Calculated properties

## RbBaMnO$_4$ (space group Pnma, orthorhombic)
r2SCAN+U results
band gap pressure coefficient: 10.1 meV/GPa
calculated ∂E$_g$/∂(ln V): -0.55 eV
calculated hydrostatic deformation potential of the lowest direct gap (dE/d ln V): -0.61 eV
volume dependence of the magnetic moment, ∂ln m/∂ln V: 0.10
K: 54.1 GPa

## AgIn2AsTe2 (space group I-4m2), (100) surface, ending in AgIn2AsTe2 over AgIn2AsTe2
r2SCAN+rVV10 results
work function φ: 4.38 eV

## Li$_3$SbTe$_4$ (space group I$\bar{4}$2m, tetragonal)
GGA-PBEsol results
V/N: 31.2 Å³ per atom

## MnScO3 (space group P63cm)
r2SCAN+U shifted to the HSE06 gap results
calculated absorption onset relative to the band gap: 0.02 eV
optical absorption edge at 10 μm⁻¹ (direct transitions only): 4.18 eV
absorption coefficient at 589 nm from direct transitions: 0.00 per μm
ideal solar conversion efficiency of a 0.5 micron thick PV cell without phonon-assisted absorption: 8.1 %

## KTlZnF4 (space group I4mm)
r2SCAN shifted to the HSE06 gap results
optical absorption edge at 1 μm⁻¹ (direct transitions only): 5.21 eV
calculated absorption onset relative to the band gap: 0.00 eV
optical absorption edge at 10 μm⁻¹ (direct transitions only): 5.22 eV
absorption coefficient at 589 nm from direct transitions: 0.00 per μm
ideal solar conversion efficiency of a 0.5 micron thick PV cell without phonon-assisted absorption: 0.0 %

## Sc$_2$ZrZn, (110) surface slab, about 9 Å thick (on the ordered crystal's own axes)
HSE06 hybrid DFT results
calculated E$_{gap}$: 0.00 eV

## As$_2$SO$_6$ (space group P2$_1$2$_1$2, orthorhombic), tin-for-arsenic substitution
r2SCAN+rVV10 with HSE06 band edges results
zero-phonon line for electron capture in charge state 0: 3.93 eV
Franck–Condon shift for electron capture at charge 0: 1.26 eV
⟨ħω⟩ (e⁻ capture, initial q = 0): 63 meV
classical barrier for nonradiative electron capture in the 0 charge state: 1.42 eV
emission peak energy for radiative electron capture in charge state 0: 2.67 eV
emission FWHM at 300 K for electron capture in charge state 0: 0.73 eV

## Mn$_2$Ru (space group Cmcm, orthorhombic)
r2SCAN meta-GGA results
interband contribution to ε$_2$ at 0.5 eV: 66
interband contribution to ε$_2$ at 0.75 eV: 47
interband contribution to ε$_2$ at 1 eV: 44
interband contribution to ε$_2$ at 1.25 eV: 40
interband contribution to ε$_2$ at 1.5 eV: 34
interband contribution to ε$_2$ at 2 eV: 30

## LiMn2Pd3 (space group Pmma)
r2SCAN meta-GGA results
net magnetic moment μ: 0.00 μB per atom

## Mg$_2$AuGaSe$_4$ (space group I$\bar{4}$2m, tetragonal), electrons as charge carriers
HSE06 + SOC results
thermoelectric power (TEP) at 900 K with doping of 1e+18 per cubic centimetre: -402 μV/K
thermoelectric power (TEP) at 900 K with doping of 1e+19 per cubic centimetre: -213 μV/K
thermoelectric power (TEP) at 900 K with doping of 1e+20 per cubic centimetre: -75 μV/K

## KSc(SO4)2 (space group C2/m)
r2SCAN meta-GGA results
hole effective mass along the b axis: 2.1 m_0
hole mass m$_h$ at 17 degrees from [10$\bar{1}$]: 3.5 m_0

## ZnGa$_4$As$_4$S (space group R3m, rhombohedral)
HSE06 + SOC results
thermoelectric power of the undoped crystal at 900 K: -540 μV/K

## Zr$_3$BBi (space group Cmcm, orthorhombic)
r2SCAN meta-GGA results
interband contribution to ε$_2$ at 0.5 eV: 35
interband contribution to ε$_2$ at 0.75 eV: 21
interband contribution to ε$_2$ at 1 eV: 19
interband contribution to ε$_2$ at 1.25 eV: 21
interband contribution to ε$_2$ at 1.5 eV: 22
interband contribution to ε$_2$ at 2 eV: 19

## Ba4Ge3O10 (space group I4/mmm), +1.5% uniaxial strain along [110]
GGA-PBEsol results
V/N: 13.1 Å³ per atom

## NaAsSe$_2$ (space group R$\bar{3}$m, rhombohedral)
GGA-PBEsol results
G$_{VRH}$: 27.58 GPa
VRH Young's modulus: 68.82 GPa
second-order elastic constant C$_{11}$: 96.59 GPa
second-order elastic constant C$_{12}$: 24.17 GPa
second-order elastic constant C$_{13}$: 26.55 GPa

## Mn2PdO6 (space group C2/m)
r2SCAN+U+rVV10 results
band gap pressure coefficient: -20.6 meV/GPa
calculated ∂E$_g$/∂(ln V): 0.99 eV
calculated hydrostatic deformation potential of the lowest direct gap (dE/d ln V): 1.17 eV
volume dependence of the magnetic moment, ∂ln m/∂ln V: 0.12
K: 47.9 GPa

## Ba$_3$Np$_2$N$_6$ (space group I4/mmm, tetragonal)
r2SCAN meta-GGA results
ΔE$_f$: -1.10 eV per atom

## La$_2$PtZn$_2$ (space group C2/m, monoclinic)
r2SCAN meta-GGA results
L*: 80
redness (a*): 3
b* (CIELAB color): 11
chroma C*: 12

## Pt$_2$NbAl (space group P4/mmm, tetragonal)
r2SCAN meta-GGA results
elastic constant C$_{11}$: 291 GPa
elastic constant C$_{12}$: 179 GPa
elastic constant C$_{13}$: 204 GPa
elastic constant C$_{33}$: 296 GPa
elastic constant C$_{44}$: 134 GPa
elastic constant C$_{66}$: 76.5 GPa

## green phase BaTm$_2$CuO$_5$
r2SCAN meta-GGA results
hole mass along the a-axis: 9.7 m_0
hole effective mass along the b axis: 18 m_0
m$_h$* (∥ c): 29 m_0

## Sr$_3$Ga$_2$N$_4$ (space group Pnna, orthorhombic), at 300 K
r2SCAN meta-GGA results
cutoff frequency for 50% of the phonon heat transport: 51 cm⁻¹
cutoff frequency for 90% of the phonon heat transport: 222 cm⁻¹

## Ag$_3$Sn$_2$Ge$_3$P$_6$ (space group I$\bar{4}$3m, cubic), carbon-for-phosphorus substitution
r2SCAN with HSE06 band edges results
(-/0) charge transition level above the VBM: 0.02 eV
(-/0) charge transition level below the CBM: 0.48 eV

## BaSiTeO6 (space group P312), at 300 K
r2SCAN meta-GGA results
phonon thermal conductivity along the a axis: 11 W/m·K
lattice thermal conductivity κ$_l$ in the b direction: 11 W/m·K
c-axis lattice thermal conductivity: 4.9 W/m·K

## Li2HgAlF8 (space group Cmmm)
r2SCAN meta-GGA results
effective electron mass in the a direction: 2.6 m_0
electron effective mass along the c axis: 4.6 m_0
electron effective mass along the b axis: 38 m_0